Calculated properties

hexagonal Al1 B2 [No. 191]
functional: r2SCAN
absorption of a small sphere in water (400 to 700 nm): 36 μm²/μm³
absorption of a small sphere in water (700 to 1350 nm): 1.9 μm²/μm³

triclinic C₁₇H₁₂MnNO₄ [No. 2]
functional: r²SCAN+rVV10
electrons per atom (filled shells, C 2p): 2.7
band centre from the valence band top (filled shells, C 2p): -5.15 eV
electrons per atom (filled shells, O 2p): 4.5
band centre from the valence band top (filled shells, O 2p): -5.94 eV

trigonal Mg2 Mn1 O3 [No. 164]
functional: r²SCAN+U
gap slope with pressure: 28.4 meV/GPa
theoretical gap slope with log volume: -4.64 eV
theoretical least direct gap slope with log volume: -4.59 eV
log moment slope with log volume: 0.09
hydrostatic bulk modulus: 164 GPa

orthorhombic As2 Ga5 N2 P1 [No. 44]
functional: PET-MAD-S 1.6 (machine-learned potential)
bulk modulus: 96 GPa

orthorhombic In1 Y6 Zn5 [No. 71]
functional: r2SCAN
interband ε2 (0.5 eV): 21
interband ε2 (0.75 eV): 7.1
interband ε2 (1 eV): 10
interband ε2 (1.25 eV): 22
interband ε2 (1.5 eV): 23
interband ε2 (2 eV): 19

trigonal Co1 Fe2 [No. 164]
functional: r²SCAN with spin–orbit coupling
spin magnetisation: 2.47 T
measured: Co1 Fe2 (phase not stated): saturation magnetisation 2.43 T (298 K, saturation induction, approximate composition)

tetragonal Ge1 Pb3 Se4 [No. 139], at the lattice parameters of Pb₃SnSe₄
functional: evGW@r²SCAN
onset of strong absorption (10 per μm): 1.551 eV
reflectance at 589 nm: 52.35 %
refractive index at 589 nm: 5.673
extinction coefficient at 589 nm: 1.759
refractive index at 193 nm: 0.733
extinction coefficient at 193 nm: 1.465

tetragonal ordered Sn₀.₁Ge₀.₄Si₀.₅ [No. 82]
functional: r2SCAN
theoretical band gap: 0.74 eV

trigonal Ge1 In2 O6 Si1 [No. 157]
functional: r²SCAN+D3(BJ)-ATM
hole mass (harmonic mean over directions): 0.962 m_e
highest zone-centre vibration of the computed cell: 853.3 cm⁻¹
energy of mixing from InGeO3 and InSiO3 in the P-31m structure: -13.48 meV/atom

monoclinic S1 Sc2 Se3 Y2 [No. 6], under biaxial strain of -3% in the (001) plane
functional: r2SCAN
volume: 20.8 Å³ per atom

orthorhombic Au1 Pd6 Zn5 [No. 71]
functional: r2SCAN
interband ε2 (3 eV): 9.8
interband ε2 (5 eV): 5.3

tetragonal Al2 Mg1 N4 Si1 [No. 121], Ni_Mg defect, in the growth limit that most favours this defect
functional: r²SCAN with HSE06 band edges
formation energy with Fermi level at valence band top (charge +2): -0.43 eV
formation energy with Fermi level at valence band top (charge +1): -0.34 eV
formation energy with Fermi level at valence band top (charge 0): 1.20 eV
formation energy with Fermi level at valence band top (charge -1): 4.80 eV
formation energy with Fermi level at valence band top (charge -2): 9.84 eV

V4O7F5 [P1]
functional: r²SCAN+U
energy of formation: -2.56 eV per atom

orthorhombic Cr1 Mg1 S4 Sc1 [No. 74]
functional: r2SCAN
bulk modulus: 80 GPa

tetragonal Co4 Sn6 Y1 [No. 121], (001) face, film 4.6 angstroms in thickness
functional: r2SCAN
mean distance to the nearest neighbour: 2.601 Å
distance between the film's outermost nuclei: 4.088 Å
shortest distance between two atoms: 2.467 Å

tetragonal Au1 Mg1 Se4 Zn2 [No. 121], under biaxial strain of +1.2% in the (001) plane
functional: PBEsol
volume: 24.0 Å³ per atom

tetragonal Co2 Mg1 O4 [No. 91]
functional: r²SCAN+U
theoretical least direct gap: 1.54 eV

Ba8SnGe2 [C2/m]
functional: r2SCAN
states at the Fermi level: 0.38 per eV per atom

tetragonal Al1 Cu1 In4 Te8 [No. 111]
functional: LDA
volume: 31.5 Å³ per atom

monoclinic Cs2 Se3 U1 [No. 12]
functional: r²SCAN+rVV10
energy above hull: 0.0 meV/atom
cohesive energy: 4.17 eV/atom
density: 5.67 g/cm³
formation energy with spin-orbit coupling: -1.560 eV/atom

monoclinic F6 In1 Rb1 Ti1 [No. 8]
functional: r²SCAN+U
energy of formation: -3.18 eV per atom

monoclinic Bi1 In1 K2 O1 [No. 11]
functional: r²SCAN+rVV10
quadrupole coupling size (Bi): 283 MHz
highest NQR line (Bi): 47.2 MHz
field gradient Vzz (O): 7.18 ×10²¹ V/m²
field gradient's asymmetry (O): 0.06
quadrupole coupling size (O): 4.45 MHz
highest NQR line (O): 1.33 MHz

rhombohedral B24 Ca1 Ti11 [No. 166]
functional: r2SCAN
bulk modulus: 246 GPa

tetragonal Cr1 F6 In2 Zn1 [No. 139]
functional: r²SCAN+U
volume: 14.7 Å³ per atom

hexagonal Mg1 Na2 Pb1 [No. 194]
functional: HSE06 with spin–orbit coupling
undoped Seebeck coefficient (300 K): 3 μV/K
undoped Seebeck coefficient (900 K): -25 μV/K

Co2Cu2Ag3Al [P4mm]
functional: MACE-MPA-0 (machine-learned potential)
elastic Debye temperature: 311.9 K

film of ScB₂ on β-Ga₂O₃(001)
functional: r²SCAN with HSE06 band edges
remark: this method failed its lab check
electron barrier: 0.04 eV
hole barrier: 4.14 eV

cubic Au1 Pd1 Zn2 [No. 225]
functional: r2SCAN
bulk modulus: 149 GPa

orthorhombic Pt2 Si3 [No. 62]
functional: r2SCAN
shear modulus: 81.7 GPa
Young's modulus: 210 GPa
Poisson ratio: 0.29
density: 9.83 g/cm³
hydrostatic bulk modulus: 159 GPa
universal anisotropy index: 0.73

rhombohedral ordered Ta₀.₇₅Nb₀.₂₅Te₂ [No. 166]
functional: BEEF-vdW
energy of formation: -0.30 eV per atom

rhombohedral As4 Cd1 In4 S1 [No. 160], Li_Cd defect, in the growth limit that most favours this defect
functional: r²SCAN+rVV10 with HSE06 band edges
formation energy with Fermi level in mid gap: 0.62 eV

Ba3Lu2Se6 [I4/mmm]
functional: r2SCAN
mean electron mass: 0.84 electron masses